Computed values

formula & space group & system & functional & remark & result \\
\hline
MgMn2AuN & P4/mmm & - & r2SCAN+SOC & - & orbital moment μL of Mn for spins parallel to the a axis -0.007 μB \\
Fe7Ga & I4/mmm & +3% biaxial strain in the (110) plane, other dimensions held & DFT (PBEsol) & - & wavenumber of the lowest-lying optical phonon at the Brillouin zone centre (negative if imaginary) 141.7 1/cm \\
ZrTiBi & I4/mmm & - & r2SCAN meta-GGA & - & atomic volume 22 Å³ per atom \\
ZnV4S8 & F-43m & - & r2SCAN meta-GGA & - & distance to the convex hull 0.0 meV/atom; cohesion energy 4.51 eV atom⁻¹; crystallographic density Dx 3.75 g/cm³ \\
BaLuCuFeO5 & P4mm & - & r2SCAN+U & - & iron electric field gradient (Vzz) -0.31 ×10²¹ V/m²; electric field gradient asymmetry η at the iron nucleus 0.00 \\
aluminum orthotantalate & I4_1md & Al-on-Ta antisite & r2SCAN with HSE06 band edges & further charges may be stable & zero-phonon line for electron capture in charge state -1 2.56 eV; E_rel (e⁻ capture at q = -1) 1.29 eV; average vibrational quantum for electron capture by a centre of charge -1 66 meV; lower-bound Huang-Rhys factor for capture of an electron by the defect with charge -1 19.6; classical barrier for nonradiative electron capture in the -1 charge state 0.31 eV; free-to-bound emission peak (radiative electron capture, initial q = -1) 1.27 eV \\
Rb2CaPaTe4 & P2/m & - & HSE06 hybrid DFT & - & theoretical electronic band gap 2.1 eV \\
Ti3Pt2PdGa2Al & Amm2 & - & PBEsol+DMFT & - & largest screened d-shell local moment in the paramagnetic phase 0.283 μB; instantaneous d-shell moment (maximum over sites) 1.622 μB; ratio of the quasiparticle effective mass to the band mass 1.287 \\
C20H12Cd3N2O12 & P-1 & - & r2SCAN+rVV10 shifted to the HSE06 gap & - & direct optical absorption onset E_onset at 1 μm⁻¹ 3.74 eV; theoretical onset–gap separation (E_onset − E_gap) 0.08 eV; direct optical absorption onset E_onset at 10 μm⁻¹ 3.88 eV; absorption coefficient at 589 nm from direct transitions 0.00 per μm; ideal solar cell efficiency for a 0.5 μm thick absorber with direct absorption only 0.4 % \\
Rb2TaBr5Cl & I4mm & - & r2SCAN+rVV10 & - & electron DOS effective mass 2.4 m₀; effective conduction band density of states (300 K) 9.5e+19 cm⁻³; energy difference from the first conduction band to the next with the same spin 0.05 eV; effective hole mass 19 m₀; hole DOS mass mdh 10 m₀; Nv at 300 K 7.9e+20 cm⁻³ \\
CaCu6Sb4 & P-6 & - & r2SCAN meta-GGA & - & free-carrier plasma frequency 3.79 eV; square root of the mean-square Fermi velocity 5.07 ×10⁵ m/s; ρ0 × λ 19.1 ×10⁻¹⁶ Ω m²; minimum unscreened plasma frequency 3.76 eV; ωp,max 3.85 eV; ρ0λ along the best axis 18.2 ×10⁻¹⁶ Ω m² \\
Y3O2F5 & Pnma & - & r2SCAN meta-GGA & - & atomic volume 13 Å³ per atom \\